First-principles data

When cubic GaNbTi2 (space group Fm-3m, cubic) is calculated with PET-OMat-S (machine-learned potential), the unit-cell volume is 266.1 Å³, the number of formula units Z is 4 and the volume per atom is 16.63 Å³.
When trigonal SnHgSe (space group P3m1, trigonal) is calculated with LDA, the cell volume (Z = 1) is 75.38 Å³.